Computed values

Formula	Symmetry	Functional	Result
Cs2TlYCl6	P21/c	r2SCAN+rVV10 shifted to the HSE06 gap	photon energy hν at the 1 per micron onset of direct absorption 5.35 eV; calculated optical absorption onset relative to E_g 0.09 eV; photon energy hν at the 10 per micron onset of direct absorption 5.51 eV; absorption coefficient at 589 nm from direct transitions 0.00 per μm; theoretical maximum power conversion efficiency of a 0.5 μm thick solar cell from direct absorption 0.0 %
orthorhombic rubidium manganese telluride (Rb2MnTe2)	No. 72	r2SCAN+rVV10 shifted to the HSE06 gap	photon energy hν at the 1 per micron onset of direct absorption 3.30 eV; calculated optical absorption onset relative to E_g 0.14 eV; photon energy hν at the 10 per micron onset of direct absorption 3.35 eV; absorption coefficient at 589 nm from direct transitions 0.00 per μm; theoretical maximum power conversion efficiency of a 0.5 μm thick solar cell from direct absorption 2.2 %
tetragonal InKRb2F6	-	r2SCAN shifted to the HSE06 gap	photon energy hν at the 1 per micron onset of direct absorption 7.97 eV; calculated optical absorption onset relative to E_g 0.34 eV; photon energy hν at the 10 per micron onset of direct absorption 8.40 eV; absorption coefficient at 589 nm from direct transitions 0.00 per μm; theoretical maximum power conversion efficiency of a 0.5 μm thick solar cell from direct absorption 0.0 %
Ca4HgBr8	C2/m	r2SCAN+rVV10 shifted to the HSE06 gap	photon energy hν at the 1 per micron onset of direct absorption 4.48 eV; calculated optical absorption onset relative to E_g 0.19 eV; photon energy hν at the 10 per micron onset of direct absorption 4.92 eV; absorption coefficient at 589 nm from direct transitions 0.00 per μm; theoretical maximum power conversion efficiency of a 0.5 μm thick solar cell from direct absorption 0.0 %
tetragonal calcium manganese fluoride (CaMn2F6)	No. 136	r2SCAN+U shifted to the HSE06 gap	photon energy hν at the 1 per micron onset of direct absorption 6.37 eV; calculated optical absorption onset relative to E_g 1.10 eV; photon energy hν at the 10 per micron onset of direct absorption 7.21 eV; absorption coefficient at 589 nm from direct transitions 0.00 per μm; theoretical maximum power conversion efficiency of a 0.5 μm thick solar cell from direct absorption 0.0 %
triclinic C24H32O5	No. 1	r2SCAN+rVV10 shifted to the HSE06 gap	photon energy hν at the 1 per micron onset of direct absorption 4.60 eV; calculated optical absorption onset relative to E_g 0.01 eV; photon energy hν at the 10 per micron onset of direct absorption 5.27 eV; absorption coefficient at 589 nm from direct transitions 0.00 per μm; theoretical maximum power conversion efficiency of a 0.5 μm thick solar cell from direct absorption 0.0 %
C8H9N3	P21/c	r2SCAN+rVV10 shifted to the HSE06 gap	photon energy hν at the 1 per micron onset of direct absorption 3.82 eV; calculated optical absorption onset relative to E_g 0.01 eV; photon energy hν at the 10 per micron onset of direct absorption 3.85 eV; absorption coefficient at 589 nm from direct transitions 0.00 per μm; theoretical maximum power conversion efficiency of a 0.5 μm thick solar cell from direct absorption 0.2 %
orthorhombic InAsO4	No. 62	r2SCAN shifted to the HSE06 gap	photon energy hν at the 1 per micron onset of direct absorption 4.39 eV; calculated optical absorption onset relative to E_g 0.38 eV; photon energy hν at the 10 per micron onset of direct absorption 5.39 eV; absorption coefficient at 589 nm from direct transitions 0.00 per μm; theoretical maximum power conversion efficiency of a 0.5 μm thick solar cell from direct absorption 0.0 %
orthorhombic silver cobalt fluoride (Ag3CoF6)	No. 71	r2SCAN+U shifted to the HSE06 gap	photon energy hν at the 1 per micron onset of direct absorption 3.31 eV; calculated optical absorption onset relative to E_g 0.72 eV; photon energy hν at the 10 per micron onset of direct absorption 3.80 eV; absorption coefficient at 589 nm from direct transitions 0.00 per μm; theoretical maximum power conversion efficiency of a 0.5 μm thick solar cell from direct absorption 1.6 %
orthorhombic francium silver thorium sulfide (FrAgThS3)	No. 63	r2SCAN+rVV10 shifted to the HSE06 gap	photon energy hν at the 1 per micron onset of direct absorption 3.59 eV; calculated optical absorption onset relative to E_g 0.30 eV; photon energy hν at the 10 per micron onset of direct absorption 3.92 eV; absorption coefficient at 589 nm from direct transitions 0.00 per μm; theoretical maximum power conversion efficiency of a 0.5 μm thick solar cell from direct absorption 1.1 %
KTlCdF6	P312	r2SCAN shifted to the HSE06 gap	photon energy hν at the 1 per micron onset of direct absorption 5.67 eV; calculated optical absorption onset relative to E_g 0.54 eV; photon energy hν at the 10 per micron onset of direct absorption 6.20 eV; absorption coefficient at 589 nm from direct transitions 0.00 per μm; theoretical maximum power conversion efficiency of a 0.5 μm thick solar cell from direct absorption 0.0 %
kovdorskite (Mg2(PO4)(OH)·3H2O)	-	r2SCAN shifted to the HSE06 gap	photon energy hν at the 1 per micron onset of direct absorption 7.60 eV; calculated optical absorption onset relative to E_g 0.56 eV; photon energy hν at the 10 per micron onset of direct absorption 8.61 eV; absorption coefficient at 589 nm from direct transitions 0.00 per μm; theoretical maximum power conversion efficiency of a 0.5 μm thick solar cell from direct absorption 0.0 %
tetragonal potassium sodium thallium chloride (KNaTl2Cl8)	No. 82	r2SCAN+rVV10 shifted to the HSE06 gap	photon energy hν at the 1 per micron onset of direct absorption 3.48 eV; calculated optical absorption onset relative to E_g 0.02 eV; photon energy hν at the 10 per micron onset of direct absorption 3.92 eV; absorption coefficient at 589 nm from direct transitions 0.00 per μm; theoretical maximum power conversion efficiency of a 0.5 μm thick solar cell from direct absorption 1.3 %
trigonal BaAs2O6	No. 162	r2SCAN shifted to the HSE06 gap	photon energy hν at the 1 per micron onset of direct absorption 5.99 eV; calculated optical absorption onset relative to E_g 0.53 eV; photon energy hν at the 10 per micron onset of direct absorption 6.33 eV; absorption coefficient at 589 nm from direct transitions 0.00 per μm; theoretical maximum power conversion efficiency of a 0.5 μm thick solar cell from direct absorption 0.0 %
monoclinic C10H12O4	No. 4	r2SCAN+rVV10 shifted to the HSE06 gap	photon energy hν at the 1 per micron onset of direct absorption 6.94 eV; calculated optical absorption onset relative to E_g 0.03 eV; photon energy hν at the 10 per micron onset of direct absorption 7.55 eV; absorption coefficient at 589 nm from direct transitions 0.00 per μm; theoretical maximum power conversion efficiency of a 0.5 μm thick solar cell from direct absorption 0.0 %
trigonal potassium lead scandium bromide (KPbScBr6)	No. 163	r2SCAN+rVV10 shifted to the HSE06 gap	photon energy hν at the 1 per micron onset of direct absorption 4.30 eV; calculated optical absorption onset relative to E_g 0.00 eV; photon energy hν at the 10 per micron onset of direct absorption 4.30 eV; absorption coefficient at 589 nm from direct transitions 0.00 per μm; theoretical maximum power conversion efficiency of a 0.5 μm thick solar cell from direct absorption 0.0 %
monoclinic lithium thorium chloride (Li2ThCl8)	No. 12	r2SCAN+rVV10 shifted to the HSE06 gap	photon energy hν at the 1 per micron onset of direct absorption 4.32 eV; calculated optical absorption onset relative to E_g 0.33 eV; photon energy hν at the 10 per micron onset of direct absorption 4.75 eV; absorption coefficient at 589 nm from direct transitions 0.00 per μm; theoretical maximum power conversion efficiency of a 0.5 μm thick solar cell from direct absorption 0.0 %
monoclinic C4H5CuN2S3	No. 14	r2SCAN+rVV10 shifted to the HSE06 gap	photon energy hν at the 1 per micron onset of direct absorption 2.97 eV; calculated optical absorption onset relative to E_g 0.06 eV; photon energy hν at the 10 per micron onset of direct absorption 3.19 eV; absorption coefficient at 589 nm from direct transitions 0.00 per μm; theoretical maximum power conversion efficiency of a 0.5 μm thick solar cell from direct absorption 4.9 %
monoclinic C12H10Cl2N2	No. 14	r2SCAN+rVV10 shifted to the HSE06 gap	photon energy hν at the 1 per micron onset of direct absorption 4.03 eV; calculated optical absorption onset relative to E_g 0.00 eV; photon energy hν at the 10 per micron onset of direct absorption 4.07 eV; absorption coefficient at 589 nm from direct transitions 0.00 per μm; theoretical maximum power conversion efficiency of a 0.5 μm thick solar cell from direct absorption 0.0 %
monoclinic TaRbOBr4	No. 5	r2SCAN+rVV10 shifted to the HSE06 gap	photon energy hν at the 1 per micron onset of direct absorption 3.39 eV; calculated optical absorption onset relative to E_g 0.10 eV; photon energy hν at the 10 per micron onset of direct absorption 3.55 eV; absorption coefficient at 589 nm from direct transitions 0.00 per μm; theoretical maximum power conversion efficiency of a 0.5 μm thick solar cell from direct absorption 1.8 %
triclinic C15H16O2S2	No. 2	r2SCAN+rVV10 shifted to the HSE06 gap	photon energy hν at the 1 per micron onset of direct absorption 4.19 eV; calculated optical absorption onset relative to E_g 0.06 eV; photon energy hν at the 10 per micron onset of direct absorption 4.24 eV; absorption coefficient at 589 nm from direct transitions 0.00 per μm; theoretical maximum power conversion efficiency of a 0.5 μm thick solar cell from direct absorption 0.0 %
triclinic C10H10CuN2O4	No. 2	r2SCAN+rVV10 shifted to the HSE06 gap	photon energy hν at the 1 per micron onset of direct absorption 4.28 eV; calculated optical absorption onset relative to E_g 0.41 eV; absorption coefficient at 589 nm from direct transitions 0.00 per μm; theoretical maximum power conversion efficiency of a 0.5 μm thick solar cell from direct absorption 0.0 %
thortveitite-type Cd2As2O7	-	r2SCAN shifted to the HSE06 gap	photon energy hν at the 1 per micron onset of direct absorption 4.28 eV; calculated optical absorption onset relative to E_g 0.58 eV; photon energy hν at the 10 per micron onset of direct absorption 5.47 eV; absorption coefficient at 589 nm from direct transitions 0.00 per μm; theoretical maximum power conversion efficiency of a 0.5 μm thick solar cell from direct absorption 0.0 %
orthorhombic SBr4	No. 40	r2SCAN+rVV10 shifted to the HSE06 gap	photon energy hν at the 1 per micron onset of direct absorption 2.85 eV; calculated optical absorption onset relative to E_g 0.21 eV; photon energy hν at the 10 per micron onset of direct absorption 3.01 eV; absorption coefficient at 589 nm from direct transitions 0.00 per μm; theoretical maximum power conversion efficiency of a 0.5 μm thick solar cell from direct absorption 5.7 %